First-principles data

r2SCAN+rVV10 run on orthorhombic Gd2ReC2 in Pnma finished: ρ = 10.33 g/cm3, formation energy ΔEcp relative to the most competing phases = -81 meV atom⁻¹, E_coh per atom = 6.84 eV/atom, density of states at the Fermi level = 0.19 per eV per atom
r2SCAN meta-GGA run on tetragonal HfTiIr6 in P4/mmm finished: reflectance at a wavelength of 450 nm = 63 %, reflectance at a wavelength of 550 nm = 57 %, reflectance at a wavelength of 633 nm = 50 %, reflectance at a wavelength of 650 nm = 50 %
r2SCAN meta-GGA run on monoclinic Ag2Zn2TeO6 in C2/m, temperature: 300 K finished: cutoff frequency for 50% of the phonon heat transport = 39 1/cm, cutoff frequency for 90% of the phonon heat transport = 158 1/cm
r2SCAN+U run on MgCrP2O7 in P-1 finished: Js = 0.38 T
r2SCAN+U run on monoclinic TlLa2NiO6 in P21/c finished: NN Ni–O separation = 1.91 angstrom, NN Tl–O separation = 2.16 angstrom, NN La–O separation = 2.39 angstrom
r2SCAN meta-GGA run on La2Mg4PtAu in Amm2 finished: La 5d partial density of states at the Fermi level per eV per La atom = 1.04, La 4f partial density of states at the Fermi level per eV per La atom = 0.10, Pt 5d partial density of states at the Fermi level per eV per Pt atom = 0.12, Au 5d partial density of states at the Fermi level per eV per Au atom = 0.040
r2SCAN with HSE06's shift run on Sb36Ge19Te28S17 glass (remark: a learned potential made the glass; this method failed a lab check: Tauc gap, between like materials) finished: calculated optical band gap (Tauc) = 0.525 eV
MACE-MPA-0 (machine-learned potential) run on cubic Sr2TiAlO6 in Fm-3m finished: VRH shear modulus G = 76.08 GPa, E_Hill = 195.6 GPa, C11 = 259.5 GPa, C12 = 98.59 GPa, C44 = 73.29 GPa, Poisson's ratio (Voigt–Reuss–Hill average) = 0.286
r2SCAN+rVV10 shifted to the HSE06 gap run on orthorhombic C7H7BrOS in P212121 finished: index of refraction for a-polarized light (589 nm) = 1.61, refractive index at 589 nm for light polarized along b = 1.81, nc(589 nm) = 2.00
r2SCAN+rVV10 run on rhombohedral Rb3La3ZrSe8 in R-3m finished: n-type DOS effective mass = 0.86 m_0, electron effective density of states (Nc) at room temperature = 2e+19 cm⁻³, energy offset of the second conduction band from the first = 0.24 eV, hole mass = 1.1 m_0, DOS effective mass m*_DOS (holes) = 2.3 m_0, effective DOS Nv (T = 300 K) = 8.6e+19 cm⁻³
HSE06 hybrid DFT run on tetragonal Nd2S2Te in I4/mmm finished: largest single-site spin moment (m_max) = 2.872 μ_B
r2SCAN with spin–orbit coupling run on monoclinic K2TiS3 in C2/c, electrons in the conduction band finished: Seebeck coefficient (1e+18 cm⁻³ doping, 300 K) = -636 μV/K, Seebeck coefficient (1e+19 cm⁻³ doping, 300 K) = -439 μV/K, Seebeck coefficient (1e+20 cm⁻³ doping, 300 K) = -248 μV/K, Seebeck coefficient (1e+21 cm⁻³ doping, 300 K) = -60 μV/K
an estimate of Ce³⁺'s light (r2SCAN+U ΔSCF and a learned potential's force constants, scaled to measurement) run on tetragonal La6Sc4GaAl4BO24 in I-4c2 finished: estimated Ce³⁺ 5d–4f photoluminescence (PL) energy = 1.57 eV
GLLB-SC run on rhombohedral Sc2Se3 in R-3 finished: directionally averaged hole effective mass (harmonic mean) = 0.398 m_0
HSE06 hybrid DFT run on monoclinic SrGeO3(001) surface in P21/c, SrO termination above O, from the bulk band edges finished: surface ionisation energy = 6.44 eV
r2SCAN meta-GGA run on tetragonal Ti2Mn2RhIrGa2 in P-4m2 finished: NN Mn–Ga separation = 2.65 angstrom, NN Rh–Ga separation = 2.65 angstrom, NN Ti–Ir separation = 2.65 angstrom, NN Ti–Mn separation = 2.65 angstrom